{"formula": "ScAlTiO5", "sg": "Pnma", "case": "temperature: 300", "xc": "r²SCAN", "lattice thermal conductivity κL in the c direction at 300 K from the phonon BTE with the r2SCAN functional [W/m·K]": 8.69}
{"formula": "BaZnOTe", "sg": "R3m, No. 160", "case": "temperature: 300", "xc": "r²SCAN", "lattice thermal conductivity κL in the c direction at 300 K from the phonon BTE with the r2SCAN functional [W/m·K]": 2.82}
{"formula": "ZnGaON", "sg": "P3m1", "case": "temperature: 300, grain: 20", "xc": "r²SCAN", "lattice thermal conductivity κL in the c direction at 300 K from the phonon BTE with the r2SCAN functional [W/m·K]": 61.27}